Hf2CN4 (P-3m1), +3% biaxial strain in the (0001) plane, other dimensions held; DFT-HSE06; mean nearest-neighbour distance 1.747 Å; d_min(Hf–first shell) 2.138 Å; maximum distance from Hf to its first-shell neighbors 2.139 Å
In₂ZnPd₂, (100)-oriented film, film thickness ~10 Å, plane indexed on the ordered lattice, Mg replacing the outermost In atoms; DFT-PBEsol; mean nearest-neighbour distance 2.611 Å; geometric thickness (center to center of the outermost atoms) 8.830 Å; dNN between a substituted site and the rest of the film 2.707 Å
SnInNb (Cmcm), lattice parameters set to ZrInSn values; DFT-r2SCAN; mean nearest-neighbour distance 2.980 Å; mean Nb-site bond distance (CN = 12) 3.223 Å
ErPdAsP (P4/nmm), (100) surface, 3.9 Å film; DFT-PBEsol; mean nearest-neighbour distance 2.485 Å; height difference between the highest and lowest nuclei in the film 2.643 Å; minimum nearest-neighbour distance 2.279 Å
Hf2V3Cu (R-3m), on the lattice of Hf2V3Pt; DFT-r2SCAN; mean nearest-neighbour distance 2.702 Å; mean Cu-site bond distance (CN = 12) 2.805 Å
Ga2SnPbSe2 (Cm), on the lattice of Ga2SnGeSe2; rVV10 (remark: doubtful); mean nearest-neighbour distance 2.594 Å; mean Pb-site bond distance (CN = 4) 2.814 Å
Al₂SrTe₄ (P4/nbm), ε_biax = -3% in the (110) plane, all other strains zero; DFT-r2SCAN; mean nearest-neighbour distance 2.728 Å; d_min(Sr–first shell) 3.435 Å; maximum distance from Sr to its first-shell neighbors 3.487 Å
CmS₂ (P2₁/m), uniaxial [001] strain of +1.6%, laterally clamped; DFT-PBEsol; mean nearest-neighbour distance 2.791 Å; shortest Cm nearest-neighbour distance 2.824 Å; largest Cm–neighbour separation in the first coordination sphere 2.918 Å
rhombohedral perovskite AlBiO₃, ε_biax = +1% in the (112̄0) plane, all other strains zero; DFT-HSE06; mean nearest-neighbour distance 1.945 Å; d_min(Bi–first shell) 2.245 Å; maximum distance from Bi to its first-shell neighbors 2.599 Å
ZrY₂O₃ (I4/mmm), lattice parameters set to Y₂ZrN₃ values; DFT-r2SCAN; mean nearest-neighbour distance 2.322 Å; mean O-site bond distance (CN = 6) 2.396 Å
lead sulfide (PbS) (P6₃/mmc), (112̄0) surface, d_slab = 6.1 Å; DFT-PBEsol; mean nearest-neighbour distance 2.853 Å; height difference between the highest and lowest nuclei in the film 3.775 Å; minimum nearest-neighbour distance 2.836 Å
Ti4Pd4Cu4Ga2AlIn (I-42m), on the lattice of Zr4Pd4Cu4Ga2AlIn; DFT-r2SCAN; mean nearest-neighbour distance 2.689 Å; first-shell ⟨d⟩ at the Ti site 2.874 Å
CuPtZr₄ (I422), ε_biax = +2% in the (100) plane, all other strains zero; DFT-r2SCAN; mean nearest-neighbour distance 2.803 Å; d_min(Cu–first shell) 2.695 Å; maximum distance from Cu to its first-shell neighbors 2.886 Å
silver tricyanomethanide (AgC₄N₃) (Ima2), two-dimensional crystal, 1 ML; r²SCAN+D3(BJ); mean nearest-neighbour distance 1.312 Å; geometric thickness (center to center of the outermost atoms) 3.651 Å; lattice parameter along the a axis 6.039 Å; b-axis lattice constant 8.201 Å
Sr3Ni3Ga4 (R3m), (11-20) surface, 20.5 Å film; DFT-r2SCAN; mean nearest-neighbour distance 2.575 Å; height difference between the highest and lowest nuclei in the film 19.68 Å; minimum nearest-neighbour distance 2.287 Å
CoHf₃Ge₂ (100) surface (Pnma), d_slab = 5.3 Å; DFT-r2SCAN; mean nearest-neighbour distance 2.509 Å; height difference between the highest and lowest nuclei in the film 5.297 Å; minimum nearest-neighbour distance 2.377 Å